C₁₆H₁₂Se₂ (P2₁) was studied in rVV10, where its unit cell volume equals 642.4 Å³ and its number of atoms in the cell equals 60.